Computed values

HfSe2 (Pca21) was studied in r2SCAN meta-GGA, where its volume of the unit cell equals 273.4 Å³ and its number of formula units Z equals 4.
D023 TiAl3 was studied in MACE-MPA-0 (machine-learned potential), where its volume of the unit cell equals 248.3 Å³ and its number of formula units Z equals 4.
Within DFT (PBEsol), the lanthanum nickel zinc oxide La2NiZnO6 (R-3) is found to have a volume of the unit cell (hexagonal axes, Z = 3) of 340.7 Å³.
the niobium oxide Nb2O5 (Pbam) was studied in SevenNet-0 (machine-learned potential), where its volume of the unit cell (Z = 2) equals 264.2 Å³.